DFT results

[HSE06 hybrid DFT] α-quartz SiO2 [P3221], Ga on Si's site next to interstitial Cu (remark: the host may rearrange around Ga_Si–Cu_i(-2)): net spin magnetic moment ms at defect charge -2 = 0 Bohr magnetons